Simulation summary

Ga$_{2}$Al$_{3}$PSb$_{3}$As [C2]
functional: TASK
remark: doubtful
electron band mass: 0.21 mₑ